DFT results

When Bi7O5F11 [C2, No. 5] is calculated with BLYP, the ΔH_f is -2.06 eV per atom.

When V2Fe3Co4 [C2/m, No. 12] is calculated with r²SCAN, the ΔH_f is -0.08 eV per atom.

We ran optB86b-vdW on Cs2LiAlAs2 [Ibam] and found that its ΔH_f is -0.71 eV per atom.

We ran r²SCAN on V8Zn2C3N3 [P-3m1] and found that its ΔH_f is -0.76 eV per atom.

When MgZn2Ge3As6 [C2, No. 5] is calculated with PET-OMat-S (machine-learned potential), the ΔH_f is -0.16 eV per atom.

We ran r²SCAN on AuZn [P31m] and found that its ΔH_f is -0.23 eV per atom. Experimentally, AuZn (Pm-3m) has a formation enthalpy of -46.1 kJ/mol (298 K).

When La2Au4Sn3Ge [P-4m2] is calculated with r²SCAN, the ΔH_f is -0.64 eV per atom.

We ran r2SCAN+rVV10 on Li2C2O4·10H2O [P-1] and found that its ΔH_f is -1.19 eV per atom.

When CaPbSn2O6 [Amm2, No. 38] is calculated with PBEsol, the ΔH_f is -1.82 eV per atom.

When Rb3YBr6 [R-3, No. 148] is calculated with SevenNet-0 (machine-learned potential), the ΔH_f is -1.97 eV per atom.

We ran r²SCAN on Sc5AsS5 [C2/m, No. 12] and found that its ΔH_f is -2.09 eV per atom.

When Mg4ZnGa2 [R-3m, No. 166] is calculated with r²SCAN, the ΔH_f is -0.09 eV per atom.

When Gd3GaO [Pm-3m, No. 221] is calculated with r²SCAN, the ΔH_f is -1.48 eV per atom.

When KBeP [Pnma, No. 62] is calculated with r²SCAN, the ΔH_f is -0.59 eV per atom.

When Ca12V7ReO32 [P1, No. 1] is calculated with r²SCAN, the ΔH_f is -3.00 eV per atom.

We ran HSEsol on perovskite KMgF3 [Pm-3m, No. 221] and found that its ΔH_f is -3.45 eV per atom.

When AgCaAsS4 [I-4, No. 82] is calculated with BEEF-vdW, the ΔH_f is -0.63 eV per atom.

We ran PBEsol on LuZrCo2Si2 [P21/m, No. 11] and found that its ΔH_f is -0.87 eV per atom.

We ran r2SCAN+rVV10 on Ca5MgSe6 [C2/m] and found that its ΔH_f is -2.17 eV per atom.

We ran PBEsol on SnPbSi [Imm2, No. 44] and found that its ΔH_f is 0.29 eV per atom.

When Mg3NP [Pm-3m] is calculated with PBEsol, the ΔH_f is -0.78 eV per atom.

We ran WC on In3Ga2P2As3 [C2, No. 5] (remark: doubtful: it includes the strain energy of another functional's geometry) and found that its ΔH_f is -0.25 eV per atom.

We ran LDA on MgNi2AuN [P4/mmm, No. 123] (remark: doubtful: it includes the strain energy of another functional's geometry) and found that its ΔH_f is -0.35 eV per atom.

When Ti2CrNi9 [P4/mmm, No. 123] is calculated with r²SCAN, the ΔH_f is -0.28 eV per atom.